DFT results

| formula | space group | method | conventional cell volume [Å³] | number of atoms in the cell | volume per atom [Å³] |
|---|---|---|---|---|---|
| BiPtRa | No. 187 | r2SCAN+rVV10 | 97.29 | 3 | 32.43 |